Computed values

Task: estimate the DFT (r2SCAN) result for Ga₄Sb₂O₉ (Pbam).
Answer: bulk modulus 106 GPa